Calculated properties

compound, space group, system, theory, remark, result
AlN, -, Be substitutional on Al adjacent to a Be substitutional on Al, HSE, the host may rearrange around Be_Al–Be_Al(+1); shallow levels aren't counted, highest stable charge 1 e
alpha-quartz SiO₂, -, F at an interstitial site adjacent to a C substitutional on Si, HSE, C_Si–F_i(+1) can rearrange into a lower defect; C_Si–F_i can rearrange into a lower defect; shallow levels aren't counted, highest stable charge 1 e
hexagonal La2O3, P-3m1, Si on La's site next to interstitial H, HSE, shallow levels aren't counted, highest stable charge 2 e; lowest stable charge -2 e
cubic Y₂O₃, Ia3̄, Y vacancy defect adjacent to a Si substitutional on Y, HSE, Si_Y–v_Y(+2) can rearrange into a lower defect; the host may rearrange around Si_Y–v_Y(+2); a lower state of Si_Y–v_Y(+2) may be missing; shallow levels aren't counted, highest stable charge 2 e
sapphire (Al₂O₃), -, Al vacancy defect adjacent to a F substitutional on O, HSE, F_O–v_Al(+3) can rearrange into a lower defect; the host may rearrange around F_O–v_Al(+3); shallow levels aren't counted, highest stable charge 3 e
Si, -, C at an interstitial site adjacent to N on a lattice site, HSE, shallow levels aren't counted, highest stable charge 1 e; lowest stable charge -1 e
zinc-blende ZnS, -, Zn vacancy defect, HSE, the host may rearrange around v_Zn(+1); shallow levels aren't counted, highest stable charge 1 e
monoclinic HfO₂, -, Y substitutional on Hf adjacent to a La substitutional on Hf, HSE, the host may rearrange around La_Hf–Y_Hf(+1); a lower state of La_Hf–Y_Hf(+1) may be missing; shallow levels aren't counted, highest stable charge 1 e
HfZrO4, Pc, "Sr on Hf's site next to a vacancy of O, an ordered alloy", HSE, the host may rearrange around Sr_Hf–v_O(+2); shallow levels aren't counted, highest stable charge 2 e
AlAs, -, As vacancy defect adjacent to a Te substitutional on As, HSE, Te_As–v_As can rearrange into a lower defect; shallow levels aren't counted, highest stable charge 2 e
MgO, -, Na substitutional on Mg adjacent to a Na substitutional on Mg, HSE, shallow levels aren't counted, highest stable charge 0 e; lowest stable charge -2 e
4H-SiC, -, N at an interstitial site, HSE, N_i can rearrange into a lower defect; shallow levels aren't counted, highest stable charge 2 e; lowest stable charge -1 e
GaAs, -, Ga on the As site adjacent to a Cu substitutional on Ga, HSE, Cu_Ga–Ga_As(+2) can rearrange into a lower defect; Cu_Ga–Ga_As can rearrange into a lower defect; shallow levels aren't counted, highest stable charge 2 e
monoclinic ZrO₂, P2₁/c, Sc substitutional on Zr adjacent to a N substitutional on O, HSE, N_O–Sc_Zr(+4) may not be converged; shallow levels aren't counted, highest stable charge 4 e
ZnO, -, Na substitutional on Zn adjacent to a Li substitutional on Zn, HSE, shallow levels aren't counted, highest stable charge -1 e; lowest stable charge -2 e
diamond (C), -, NV center, HSE, shallow levels aren't counted, highest stable charge 1 e; lowest stable charge -2 e